DFT results

r2SCAN gives Tb2GeB2O8 [Pbcn] (remark: without LO-TO splitting) a top optical phonon of 1152 cm⁻¹. PBEsol predicts that Ag2SnSe3 [#44] (remark: without LO-TO splitting) has a top optical phonon of 232 cm⁻¹. r2SCAN gives ScGaAs2 [Pmc21] (remark: without LO-TO splitting) a top optical phonon of 283 cm⁻¹. r2SCAN predicts that TaPd [P4/nmm] (remark: without LO-TO splitting) has a top optical phonon of 197 cm⁻¹. PET-OMat-S+D3(BJ) (machine-learned potential) predicts that C10H12P2 [#2] (remark: doubtful: it relaxed to a cell whose proportions differ from the given one's by over 8%; without LO-TO splitting) has a top optical phonon of 3104 cm⁻¹. rVV10 gives TaHfS3Se [#156] (keeping the VHfS3Se lattice) (remark: without LO-TO splitting) a top optical phonon of 342 cm⁻¹. r2SCAN gives FeCo2Sn3 [Pmma] (remark: has imaginary modes; without LO-TO splitting) a top optical phonon of 272 cm⁻¹. r2SCAN predicts that CsBiO2 [#15] (remark: without LO-TO splitting) has a top optical phonon of 567 cm⁻¹. PBEsol gives NaLa2TaO6 [P21/c] (+3% uniaxial strain along [100], other dimensions held) (remark: without LO-TO splitting) a top optical phonon of 712 cm⁻¹. PBEsol gives InGa3N3Sb [#156] (remark: without LO-TO splitting) a top optical phonon of 663 cm⁻¹. r2SCAN+rVV10 gives Hg(ClO3)(OH) [#57] (remark: without LO-TO splitting) a top optical phonon of 3353 cm⁻¹. PBEsol predicts that LuTi2Ga4 [I4/mmm] (+3.6% uniaxial strain along [001], other dimensions held) (remark: without LO-TO splitting) has a top optical phonon of 279 cm⁻¹. r2SCAN gives Ag3Ga [#221] ((111) biaxial strain, ε = -1.6%) (remark: without LO-TO splitting) a top optical phonon of 176 cm⁻¹. PET-OMat-S (machine-learned potential) predicts that YAl2BN4 [#10] (remark: without LO-TO splitting) has a top optical phonon of 733 cm⁻¹. PBEsol gives MnNi5 [#189] (remark: without LO-TO splitting) a top optical phonon of 301 cm⁻¹. SevenNet-0 (machine-learned potential) gives Ba2RuInO6 [Fm-3m] (remark: not the ground state; without LO-TO splitting) a top optical phonon of 704 cm⁻¹. Stillinger-Weber (force field) gives Cd5ZnSSe5 [#156] (remark: without LO-TO splitting) a top optical phonon of 398 cm⁻¹. HSE06 predicts that PbAl2O4 (lead aluminate) [#40] (remark: without LO-TO splitting) has a top optical phonon of 894 cm⁻¹. LDA predicts that PbSr3S4 [#123] (remark: without LO-TO splitting) has a top optical phonon of 246 cm⁻¹. SevenNet-0 (machine-learned potential) gives Ag4La3SbO4S4 [I4mm] (remark: without LO-TO splitting) a top optical phonon of 476 cm⁻¹. HSE06 gives Mn8CN [#225] (remark: without LO-TO splitting) a top optical phonon of 560 cm⁻¹. r2SCAN gives Ag6GeF12 [#148] (remark: without LO-TO splitting) a top optical phonon of 597 cm⁻¹. PBEsol gives Ti5WC3 [#156] (remark: without LO-TO splitting) a top optical phonon of 668 cm⁻¹. Stillinger-Weber (force field) predicts that Hg4Se3S [Amm2] (remark: without LO-TO splitting) has a top optical phonon of 343 cm⁻¹. PBEsol gives NaSrInF6 [#149] (under an applied pressure of 7.5 GPa) (remark: without LO-TO splitting) a top optical phonon of 530 cm⁻¹. SevenNet-0 (machine-learned potential) predicts that ZrTa2W3 [#123] (remark: without LO-TO splitting) has a top optical phonon of 179 cm⁻¹. PET-OMAD-S (machine-learned potential) predicts that SrYScTe4 [P2/m] (+1.6% biaxial strain in the (001) plane) (remark: without LO-TO splitting) has a top optical phonon of 212 cm⁻¹. r2SCAN predicts that Nb4PdAg [#65] (keeping the Zr4PdAg lattice) (remark: without LO-TO splitting) has a top optical phonon of 111 cm⁻¹. PBEsol predicts that Ga5PAs3Sb [#44] (remark: without LO-TO splitting) has a top optical phonon of 339 cm⁻¹. PBEsol gives Sc2InN3 [#71] (remark: without LO-TO splitting) a top optical phonon of 547 cm⁻¹. r2SCAN+D3(BJ) predicts that SiF4 (silicon tetrafluoride) [#217] (under an applied pressure of 6 GPa) (remark: without LO-TO splitting) has a top optical phonon of 988 cm⁻¹. PET-OMAD-S (machine-learned potential) predicts that SrScSb [#129] (remark: without LO-TO splitting) has a top optical phonon of 231 cm⁻¹.